Simulation summary

* Ti₃NiZnMgO₉ (P3): r²SCAN+U total magnetic moment 0.00 μB per formula unit
* ZnAgCr₄Te₂Se₆ (R3m): DFT (PBEsol) (remark: another spin order may be lower) magnetic moment per formula unit 11.14 μB
* Fe₂P (diiron phosphide) (P6̄2m): DFT-LDA total spin moment per formula unit 1.34 μB
* InCuCo₂ (P4/mmm): vdW-DF2 (remark: another spin order may be lower) net magnetic moment 2.65 μB/formula unit
* Ag8Mg16Ga7SbTe32 (I-42m): HSEsol total magnetic moment 0.00 μB per formula unit
* VAgF₇ (P2₁/m): r²SCAN+U M_tot per f.u. 0.00 μB
* Ir₂RhMnSi₂ (P2₁/m): r2SCAN meta-GGA net moment 0.00 μB/formula unit
* CrMgF₆ (R3̄): DFT (PBEsol) total magnetic moment 2.0 μB per formula unit
* Ni₂CoFe₅ (I4/mmm): DFT (PBEsol) (remark: another spin order may be lower) total magnetic moment per formula unit 15.17 μB
* NaNiO2 (P21/c): r2SCAN meta-GGA (remark: other calculations of this phase find no net moment) total moment μ_tot 1.0 μB per formula unit
* PtBaSb (P6₃/mmc): r2SCAN meta-GGA magnetic moment 0.00 μB per formula unit
* AlFe₆Ge (P4/mmm): r²SCAN+rVV10 net magnetic moment 14.68 μB/formula unit
* Zn₃O(SO₄)₂ (zinc oxysulfate) (P2₁/m): r2SCAN meta-GGA magnetic moment per formula unit 0.00 μB
* Ga₃ZnPu₂ (R3̄m): TM (remark: another spin order may be lower) magnetic moment 10.75 μB/formula unit
* AlZn₂AsN₄ (I4̄): r²SCANh net magnetic moment 0.00 μB per formula unit
* NiSO4·H2O (C2/c): revPBE+D3 (remark: D3 may have made this false; in its own antiferromagnetic order) M_tot per f.u. 0.00 μB